Calculated properties

Compound & Functional & Unit cell volume (5 atoms) [Å³] & Volume per atom [Å³] \\
\hline
cubic inverse perovskite Ca3SiO & MS1 & 106.7 & 21.34 \\